r²SCAN gives CCo2LaSi [Cmcm, no. 63] (remark: metallic, and in good metals electrons carry most of the heat) a B/G of 1.66, a longitudinal acoustic velocity of 6.01 km s⁻¹, a transverse speed of sound of 3.47 km s⁻¹, a Debye sound velocity v_D of 3.86 km s⁻¹, a T_Debye of 474 K and a lower limit of lattice thermal conductivity of 1.2 W/(m·K).
r2SCAN+U gives CoF5Y [C2/c, no. 15] a B/G of 2.74, a longitudinal acoustic velocity of 6.02 km s⁻¹, a transverse speed of sound of 2.98 km s⁻¹, a Debye sound velocity v_D of 3.35 km s⁻¹, a T_Debye of 408 K and a lower limit of lattice thermal conductivity of 1.1 W/(m·K).
r²SCAN gives Ba4Bi3O10 [I4/mmm, no. 139] (remark: metallic, and in good metals electrons carry most of the heat) a B/G of 1.97, a longitudinal acoustic velocity of 4.92 km s⁻¹, a transverse speed of sound of 2.71 km s⁻¹, a Debye sound velocity v_D of 3.02 km s⁻¹, a T_Debye of 347 K and a lower limit of lattice thermal conductivity of 0.86 W/(m·K).
r²SCAN gives Hg [Cmmm, no. 65] (remark: metallic, and in good metals electrons carry most of the heat) a B/G of 7.09, a longitudinal acoustic velocity of 1.67 km s⁻¹, a transverse speed of sound of 0.57 km s⁻¹, a Debye sound velocity v_D of 0.65 km s⁻¹, a T_Debye of 65 K and a lower limit of lattice thermal conductivity of 0.18 W/(m·K). Experimentally, Hg (solid) has a Debye temperature of 71.9 K (low temperature limit). Experimentally, Hg (solid, R-3m) has a longitudinal speed of sound of 1.7 km/s (solid, probably near melting point).
r²SCAN predicts that PrMn2Si2 [I4/mmm] (remark: metallic, and in good metals electrons carry most of the heat) has a B/G of 1.31, a longitudinal acoustic velocity of 5.67 km s⁻¹, a transverse speed of sound of 3.49 km s⁻¹, a Debye sound velocity v_D of 3.85 km s⁻¹, a T_Debye of 437 K and a lower limit of lattice thermal conductivity of 1.0 W/(m·K).
r²SCAN predicts that CuDy3S7Sn [P6_3, no. 173] has a B/G of 2.11, a longitudinal acoustic velocity of 4.29 km s⁻¹, a transverse speed of sound of 2.32 km s⁻¹, a Debye sound velocity v_D of 2.58 km s⁻¹, a T_Debye of 278 K and a lower limit of lattice thermal conductivity of 0.65 W/(m·K).
r²SCAN gives C2GaSbSc4 [P-6m2, no. 187] (remark: metallic, and in good metals electrons carry most of the heat) a B/G of 1.51, a longitudinal acoustic velocity of 6.38 km s⁻¹, a transverse speed of sound of 3.79 km s⁻¹, a Debye sound velocity v_D of 4.19 km s⁻¹, a T_Debye of 480 K and a lower limit of lattice thermal conductivity of 1.1 W/(m·K).
r²SCAN predicts that As2HfMg [R-3m, no. 166] (remark: metallic, and in good metals electrons carry most of the heat) has a B/G of 1.70, a longitudinal acoustic velocity of 4.62 km s⁻¹, a transverse speed of sound of 2.65 km s⁻¹, a Debye sound velocity v_D of 2.94 km s⁻¹, a T_Debye of 320 K and a lower limit of lattice thermal conductivity of 0.74 W/(m·K).
r²SCAN gives NiRh4 [R-3m, no. 166] (remark: metallic, and in good metals electrons carry most of the heat) a B/G of 1.79, a longitudinal acoustic velocity of 6.23 km s⁻¹, a transverse speed of sound of 3.52 km s⁻¹, a Debye sound velocity v_D of 3.92 km s⁻¹, a T_Debye of 493 K and a lower limit of lattice thermal conductivity of 1.3 W/(m·K).
r²SCAN gives zeta-Mn2N (remark: metallic, and in good metals electrons carry most of the heat) a B/G of 1.30, a longitudinal acoustic velocity of 6.05 km s⁻¹, a transverse speed of sound of 3.73 km s⁻¹, a Debye sound velocity v_D of 4.11 km s⁻¹, a T_Debye of 549 K and a lower limit of lattice thermal conductivity of 1.5 W/(m·K).
r2SCAN+rVV10 gives C24H18Cl4Mn2N12 [P-1, no. 2] a B/G of 3.17, a longitudinal acoustic velocity of 3.49 km s⁻¹, a transverse speed of sound of 1.64 km s⁻¹, a Debye sound velocity v_D of 1.85 km s⁻¹, a T_Debye of 244 K and a lower limit of lattice thermal conductivity of 0.74 W/(m·K).
r²SCAN predicts that ClNd3O8Si2 [Pnma, no. 62] has a B/G of 2.29, a longitudinal acoustic velocity of 5.97 km s⁻¹, a transverse speed of sound of 3.14 km s⁻¹, a Debye sound velocity v_D of 3.51 km s⁻¹, a T_Debye of 426 K and a lower limit of lattice thermal conductivity of 1.1 W/(m·K).
r²SCAN gives MgNiRhZn [F-43m] (remark: metallic, and in good metals electrons carry most of the heat) a B/G of 2.22, a longitudinal acoustic velocity of 5.45 km s⁻¹, a transverse speed of sound of 2.89 km s⁻¹, a Debye sound velocity v_D of 3.23 km s⁻¹, a T_Debye of 407 K and a lower limit of lattice thermal conductivity of 1.1 W/(m·K).
r²SCAN predicts that Ba3O9Ru2Sr [C2/c, no. 15] has a B/G of 2.99, a longitudinal acoustic velocity of 4.78 km s⁻¹, a transverse speed of sound of 2.30 km s⁻¹, a Debye sound velocity v_D of 2.58 km s⁻¹, a T_Debye of 308 K and a lower limit of lattice thermal conductivity of 0.84 W/(m·K).
r²SCAN gives As2CaMnRh [I-4m2, no. 119] (remark: metallic, and in good metals electrons carry most of the heat) a B/G of 2.79, a longitudinal acoustic velocity of 4.14 km s⁻¹, a transverse speed of sound of 2.04 km s⁻¹, a Debye sound velocity v_D of 2.29 km s⁻¹, a T_Debye of 257 K and a lower limit of lattice thermal conductivity of 0.65 W/(m·K).
r²SCAN predicts that Ca3Zn2Ga [P4/mmm] (remark: metallic, and in good metals electrons carry most of the heat) has a B/G of 1.41, a longitudinal acoustic velocity of 4.54 km s⁻¹, a transverse speed of sound of 2.74 km s⁻¹, a Debye sound velocity v_D of 3.03 km s⁻¹, a T_Debye of 311 K and a lower limit of lattice thermal conductivity of 0.66 W/(m·K).
r²SCAN predicts that FePd3 [Imm2, no. 44] (remark: metallic, and in good metals electrons carry most of the heat) has a B/G of 3.52, a longitudinal acoustic velocity of 4.75 km s⁻¹, a transverse speed of sound of 2.15 km s⁻¹, a Debye sound velocity v_D of 2.43 km s⁻¹, a T_Debye of 297 K and a lower limit of lattice thermal conductivity of 0.85 W/(m·K).
r2SCAN+U gives Sr2Fe2O5 [Fmmm] a B/G of 2.25, a longitudinal acoustic velocity of 6.26 km s⁻¹, a transverse speed of sound of 3.31 km s⁻¹, a Debye sound velocity v_D of 3.70 km s⁻¹, a T_Debye of 461 K and a lower limit of lattice thermal conductivity of 1.3 W/(m·K).
r2SCAN+U gives VSiO(PO4)2 [P4/ncc] a B/G of 0.74, a longitudinal acoustic velocity of 5.72 km s⁻¹, a transverse speed of sound of 3.97 km s⁻¹, a Debye sound velocity v_D of 4.32 km s⁻¹, a T_Debye of 562 K and a lower limit of lattice thermal conductivity of 1.5 W/(m·K).
r²SCAN gives Mo5PdRh4 [P4/mmm, no. 123] (remark: metallic, and in good metals electrons carry most of the heat) a B/G of 1.91, a longitudinal acoustic velocity of 6.46 km s⁻¹, a transverse speed of sound of 3.59 km s⁻¹, a Debye sound velocity v_D of 3.99 km s⁻¹, a T_Debye of 487 K and a lower limit of lattice thermal conductivity of 1.3 W/(m·K).
r2SCAN+U predicts that CrO4Sb [Cmmm, no. 65] has a B/G of 1.87, a longitudinal acoustic velocity of 7.91 km s⁻¹, a transverse speed of sound of 4.42 km s⁻¹, a Debye sound velocity v_D of 4.92 km s⁻¹, a T_Debye of 663 K and a lower limit of lattice thermal conductivity of 1.9 W/(m·K).
r²SCAN predicts that IrPtSn2 [P-3m1, no. 164] (remark: metallic, and in good metals electrons carry most of the heat) has a B/G of 2.80, a longitudinal acoustic velocity of 4.22 km s⁻¹, a transverse speed of sound of 2.08 km s⁻¹, a Debye sound velocity v_D of 2.33 km s⁻¹, a T_Debye of 256 K and a lower limit of lattice thermal conductivity of 0.64 W/(m·K).
r²SCAN predicts that Ba2CaRhSr [P4/mmm, no. 123] (remark: metallic, and in good metals electrons carry most of the heat) has a B/G of 1.74, a longitudinal acoustic velocity of 3.02 km s⁻¹, a transverse speed of sound of 1.72 km s⁻¹, a Debye sound velocity v_D of 1.92 km s⁻¹, a T_Debye of 162 K and a lower limit of lattice thermal conductivity of 0.29 W/(m·K).
r²SCAN predicts that V3WMo8 [Immm] (remark: metallic, and in good metals electrons carry most of the heat) has a B/G of 2.33, a longitudinal acoustic velocity of 6.33 km s⁻¹, a transverse speed of sound of 3.31 km s⁻¹, a Debye sound velocity v_D of 3.70 km s⁻¹, a T_Debye of 447 K and a lower limit of lattice thermal conductivity of 1.2 W/(m·K).
r2SCAN+U gives Ag2NiGaF7 [Imma] a B/G of 3.16, a longitudinal acoustic velocity of 4.66 km s⁻¹, a transverse speed of sound of 2.20 km s⁻¹, a Debye sound velocity v_D of 2.47 km s⁻¹, a T_Debye of 313 K and a lower limit of lattice thermal conductivity of 0.91 W/(m·K).
r2SCAN+U gives Y2CoMnO6 [P21/c] a B/G of 2.22, a longitudinal acoustic velocity of 7.21 km s⁻¹, a transverse speed of sound of 3.82 km s⁻¹, a Debye sound velocity v_D of 4.27 km s⁻¹, a T_Debye of 572 K and a lower limit of lattice thermal conductivity of 1.7 W/(m·K).
r²SCAN gives Ba2Ga3Ge [Pmm2, no. 25] (remark: metallic, and in good metals electrons carry most of the heat) a B/G of 1.23, a longitudinal acoustic velocity of 4.15 km s⁻¹, a transverse speed of sound of 2.60 km s⁻¹, a Debye sound velocity v_D of 2.86 km s⁻¹, a T_Debye of 279 K and a lower limit of lattice thermal conductivity of 0.56 W/(m·K).
r²SCAN predicts that B5BaF3O7 [Cmc2_1, no. 36] has a B/G of 1.25, a longitudinal acoustic velocity of 4.58 km s⁻¹, a transverse speed of sound of 2.85 km s⁻¹, a Debye sound velocity v_D of 3.14 km s⁻¹, a T_Debye of 409 K and a lower limit of lattice thermal conductivity of 1.1 W/(m·K).
r²SCAN gives LaCo3Cu2 [P6/mmm] (remark: metallic, and in good metals electrons carry most of the heat) a B/G of 2.36, a longitudinal acoustic velocity of 4.68 km s⁻¹, a transverse speed of sound of 2.44 km s⁻¹, a Debye sound velocity v_D of 2.73 km s⁻¹, a T_Debye of 330 K and a lower limit of lattice thermal conductivity of 0.88 W/(m·K).
r2SCAN+U predicts that BH5NO9P2V [P2_1/c, no. 14] has a B/G of 1.47, a longitudinal acoustic velocity of 5.86 km s⁻¹, a transverse speed of sound of 3.50 km s⁻¹, a Debye sound velocity v_D of 3.87 km s⁻¹, a T_Debye of 539 K and a lower limit of lattice thermal conductivity of 1.6 W/(m·K).
r²SCAN predicts that Sc2PtAl8 [P4/mmm] (remark: metallic, and in good metals electrons carry most of the heat) has a B/G of 1.46, a longitudinal acoustic velocity of 6.69 km s⁻¹, a transverse speed of sound of 4.01 km s⁻¹, a Debye sound velocity v_D of 4.43 km s⁻¹, a T_Debye of 511 K and a lower limit of lattice thermal conductivity of 1.2 W/(m·K).
r²SCAN gives BiFO [Pbcm, no. 57] a B/G of 1.98, a longitudinal acoustic velocity of 3.32 km s⁻¹, a transverse speed of sound of 1.83 km s⁻¹, a Debye sound velocity v_D of 2.04 km s⁻¹, a T_Debye of 247 K and a lower limit of lattice thermal conductivity of 0.65 W/(m·K).